- MnPd4Ag (C2/m): r2SCAN meta-GGA nearest neighbours (Mn–Pd) 2.73 Å, nearest neighbours (Pd–Ag) 2.75 Å
- CH3N3O2Se (P-1), pressure: 8 GPa: GAM calculated smallest direct gap 3.560 eV
- Nb3N (Pnma): r2SCAN meta-GGA interband ε2 (3 eV) 20, interband ε2 (5 eV) 12
- MgPd8As2 (Cm): r2SCAN meta-GGA resistivity times mean free path along worst axis 26.9 ×10⁻¹⁶ Ω m²
- BaTi2P2O (P4/mmm): r2SCAN meta-GGA quadrupole coupling size (O) 0.171 MHz, highest NQR line (O) 0.050 MHz
- BaInAsO (Pmc21), electrons in the conduction band: HSE06 with spin–orbit coupling Seebeck coefficient at 900 K (doping 1e+18 per cm³) -492 μV/K, Seebeck coefficient at 900 K (doping 1e+19 per cm³) -300 μV/K, Seebeck coefficient at 900 K (doping 1e+20 per cm³) -132 μV/K
- FeRu4Zn2Ge (P4/mmm): r2SCAN meta-GGA net moment 0.00 μB/atom
- MoCu3 (Pm-3n): EAM (force field) (remark: doubtful) energy relative to the Pmmn structure 124.7 meV/atom